DFT results

| crystal | symmetry | theory | volume [Å³ per atom] |
|---|---|---|---|
| N₆NpRb₃Th₂ | C2/m, #12 | DFT-r2SCAN | 19.3 |
| B₂EuH₈ | Pbcn, #60 | DFT-r2SCAN | 9.6 |